First-principles data

Crystal, Symmetry, Functional, Result
CrB-type NiB, -, GGA-PBEsol, volume of the conventional unit cell (Z = 4) 62.72 Å³; volume per atom 7.840 Å³
IrO2, P42/mnm, OFR2, volume of the conventional unit cell 64.17 Å³; number of atoms in the cell 6
InGaAlBAs4, "I-4, #82", GGA-PBEsol, volume of the conventional unit cell (Z = 2) 339.9 Å³
Nb3Ga, Pmmn, GGA-PBEsol, volume of the conventional unit cell (Z = 2) 135.2 Å³; volume per atom 16.90 Å³
BaBiAsO6, "P312, #149", GGA-PBEsol, volume of the conventional unit cell (9 atoms) 139.0 Å³; volume per atom 15.44 Å³
diamond cubic Si, "Fd-3m, #227", Tersoff (force field), volume of the conventional unit cell (8 atoms) 160.3 Å³; volume per atom 20.04 Å³
VB3, "R-3m, #166", r2SCAN+SOC, "volume of the conventional unit cell (hexagonal axes, 24 atoms) 201.6 Å³; volume per atom 8.401 Å³"
antifluorite Be2B, -, r²SCAN, volume of the conventional unit cell (Z = 4) 95.52 Å³
RuCo3Si4, "R3, #146", GGA-PBEsol, volume of the conventional unit cell (hexagonal axes) 269.7 Å³; number of atoms in the cell 24; volume per atom 11.24 Å³
Ge3As4, "P63, #173", GGA-PBEsol, volume of the conventional unit cell (14 atoms) 367.6 Å³
Ag2TiO3, P63cm, r2SCAN+U, volume of the conventional unit cell (Z = 4) 321.4 Å³
2H-WSe2, -, LDA+SOC, volume of the conventional unit cell 117.2 Å³; number of formula units Z 2; volume per atom 19.53 Å³